Simulation summary

At the r²SCAN level, Nb5Pd4Pt (P4/mmm) shows a mean net atomic charge of Nb from Bader analysis of 0.95 e, a mean net atomic charge of Pd from Bader analysis of -0.91 e and a mean net atomic charge of Pt from Bader analysis of -1.11 e.

At the r2SCAN+rVV10 level, monoclinic C₁₂H₁₄Cl₄CuF₂N₂ (P2₁/c) shows a mean net atomic charge of N from Bader analysis of -1.17 e, a mean net atomic charge of H from Bader analysis of 0.27 e, a mean net atomic charge of Cu from Bader analysis of 1.00 e, a mean net atomic charge of C from Bader analysis of 0.13 e, a mean net atomic charge of Cl from Bader analysis of -0.65 e and a mean net atomic charge of F from Bader analysis of -0.69 e.